With DD-RSH-CAM, we obtain for Ba vacancy in BaSrZn2O2Se2 (P3m1) (remark: further charges may be stable) a charge-state transition level (4+/2-) referenced to the VBM of 1.73 eV and a charge-state transition level (4+/2-) under the CBM of 2.28 eV.

With DFT-HSE06, we obtain for calcium-site thulium (TmCa) in gittinsite (CaZrSi2O7) (remark: further charges may be stable; 4f levels left out) a charge-state transition level (+/0) referenced to the VBM of 5.80 eV and a charge-state transition level (+/0) under the CBM of 0.80 eV.

With r2SCAN with HSE06 band edges, we obtain for F on S's site in Zn4Se3S (R3m) a charge-state transition level (+/-) referenced to the VBM of 1.86 eV and a charge-state transition level (+/-) under the CBM of 0.61 eV.

Calculations on a germanium antisite on the aluminum site (GeAl) in Al4GeO8 (C2/m) (site 4i at 0.24 0 0.64) with DFT-HSE06 yield a charge-state transition level (+/-) referenced to the VBM of 4.92 eV and a charge-state transition level (+/-) under the CBM of 1.02 eV.

With r2SCAN with HSE06 band edges, we obtain for tellurium-site fluorine (FTe) in RuAsTe (P21/c) (remark: further charges may be stable) a charge-state transition level (+/0) referenced to the VBM of 1.35 eV, a charge-state transition level (+/0) under the CBM of 0.29 eV, a charge-state transition level (0/-) referenced to the VBM of 1.46 eV and a charge-state transition level (0/-) under the CBM of 0.18 eV.

With DFT-HSE06, we obtain for hydrogen at an interstitial site (H_{i}) in BaMgAsF (P4/nmm) a charge-state transition level (+/-) referenced to the VBM of 1.26 eV and a charge-state transition level (+/-) under the CBM of 0.94 eV.

With DFT-HSE06, we obtain for hydrogen at an interstitial site (H_{i}) in Sr7GeN6 (Pbcn) (remark: further charges may be stable) a charge-state transition level (+/-) referenced to the VBM of 2.06 eV and a charge-state transition level (+/-) under the CBM of 0.10 eV.

Calculations on a scandium antisite on the calcium site (ScCa) in calcium scandium oxide (Cmcm) with DD-RSH-CAM yield a charge-state transition level (+/0) referenced to the VBM of 5.88 eV and a charge-state transition level (+/0) under the CBM of 0.03 eV.

Calculations on Sm on Ag's site in AgZnGaS3 (Cm) with DFT-HSE06 (remark: further charges may be stable; 4f levels left out) yield a charge-state transition level (2+/0) referenced to the VBM of 1.61 eV and a charge-state transition level (2+/0) under the CBM of 0.32 eV.

With DD-RSH-CAM, we obtain for aluminum-site magnesium (MgAl) in Al2CS (P-4m2) a charge-state transition level (0/-) referenced to the VBM of 1.13 eV and a charge-state transition level (0/-) under the CBM of 0.40 eV.

Calculations on an oxygen antisite on the chlorine site (OCl) in DyMoO4Cl (C2/m) with r2SCAN with HSE06 band edges (remark: 4f levels left out) yield a charge-state transition level (+/0) referenced to the VBM of 1.70 eV, a charge-state transition level (+/0) under the CBM of 2.10 eV, a charge-state transition level (0/-) referenced to the VBM of 1.93 eV and a charge-state transition level (0/-) under the CBM of 1.87 eV.

With DFT-HSE06, we obtain for interstitial V in beta-AgVO3 (Cm) a charge-state transition level (5+/3+) referenced to the VBM of 0.34 eV, a charge-state transition level (5+/3+) under the CBM of 2.51 eV, a charge-state transition level (3+/2+) referenced to the VBM of 0.89 eV, a charge-state transition level (3+/2+) under the CBM of 1.96 eV, a charge-state transition level (2+/+) referenced to the VBM of 1.00 eV and a charge-state transition level (2+/+) under the CBM of 1.85 eV.

With PBE0, we obtain for a defect pair of silicon-site hafnium and oxygen-site carbon (HfSi–CO) in alpha-quartz silicon(IV) oxide (remark: C_O–Hf_Si(+1) may not be converged; the host may rearrange around C_O–Hf_Si(+1)) a charge-state transition level (+/0) referenced to the VBM of 3.49 eV.

Calculations on silicon-site aluminum (AlSi) in BaRh2Si9 (C2/c) (site 8f at 0.13 0.46 0.39) with r2SCAN with HSE06 band edges yield a charge-state transition level (0/-) referenced to the VBM of 0.00 eV and a charge-state transition level (0/-) under the CBM of 0.34 eV.

With DFT-HSE06, we obtain for aluminum-site cobalt (CoAl) in Al4SiO8 (C2/m) (site 4i at 0.24 0 0.64) a charge-state transition level (+/0) referenced to the VBM of 0.36 eV, a charge-state transition level (+/0) under the CBM of 6.27 eV, a charge-state transition level (0/-) referenced to the VBM of 2.69 eV and a charge-state transition level (0/-) under the CBM of 3.94 eV.

With DFT-HSE06, we obtain for a calcium-site vacancy (VCa) in CaZn2As2 (P-3m1) a charge-state transition level (0/-) referenced to the VBM of 0.01 eV, a charge-state transition level (0/-) under the CBM of 1.27 eV, a charge-state transition level (-/2-) referenced to the VBM of 0.06 eV and a charge-state transition level (-/2-) under the CBM of 1.22 eV.

Calculations on tin-site nickel (NiSn) in BiSnSbO6 (P312) with DFT-HSE06 (remark: further charges may be stable) yield a charge-state transition level (0/-) referenced to the VBM of 0.61 eV, a charge-state transition level (0/-) under the CBM of 2.84 eV, a charge-state transition level (-/2-) referenced to the VBM of 0.84 eV and a charge-state transition level (-/2-) under the CBM of 2.60 eV.

With DFT-HSE06, we obtain for La on Ba's site in BaSr3O4 (Cmmm) a charge-state transition level (+/0) referenced to the VBM of 4.16 eV and a charge-state transition level (+/0) under the CBM of 0.01 eV.

With DFT-r2SCAN, we obtain for Ga on Hf's site next to Ti on Hf's site in HfZrO4 (Pc) (an ordered alloy) (remark: the host may rearrange around Ga_Hf–Ti_Hf(+1)) a charge-state transition level (+/0) referenced to the VBM of -0.06 eV.

Calculations on a defect pair of nitrogen-site phosphorus and gallium-site indium (PN–InGa) in alpha-gallium mononitride with DFT-r2SCAN yield a charge-state transition level (+/0) referenced to the VBM of -0.06 eV.

With r2SCAN with HSE06 band edges, we obtain for hydrogen at an interstitial site (H_{i}) in zinc-blende Ge0.5Si0.5 a charge-state transition level (+/-) referenced to the VBM of 0.49 eV and a charge-state transition level (+/-) under the CBM of 0.61 eV.

Calculations on a boron-site vacancy (VB) in alpha-lanthanum metaborate (site 4e at 0 0.78 0.25) with DFT-HSE06 (remark: further charges may be stable) yield a charge-state transition level (3+/+) referenced to the VBM of 0.65 eV, a charge-state transition level (3+/+) under the CBM of 6.74 eV, a charge-state transition level (+/-) referenced to the VBM of 1.76 eV, a charge-state transition level (+/-) under the CBM of 5.63 eV, a charge-state transition level (-/3-) referenced to the VBM of 2.39 eV and a charge-state transition level (-/3-) under the CBM of 5.00 eV.

Calculations on N vacancy in 4H-AlN (P63mc) (site 2a at 0 0 0.31) with DD-RSH-CAM yield a charge-state transition level (3+/2+) referenced to the VBM of 1.35 eV, a charge-state transition level (2+/+) referenced to the VBM of 1.61 eV, a charge-state transition level (2+/+) under the CBM of 4.72 eV, a charge-state transition level (+/0) referenced to the VBM of 4.81 eV, a charge-state transition level (+/0) under the CBM of 1.52 eV and a charge-state transition level (0/-) referenced to the VBM of 5.34 eV.

Calculations on sulfur-site fluorine (FS) in CuHg2AlS4 (I-4) with DFT-HSE06 yield a charge-state transition level (+/-) referenced to the VBM of 1.20 eV and a charge-state transition level (+/-) under the CBM of 0.14 eV.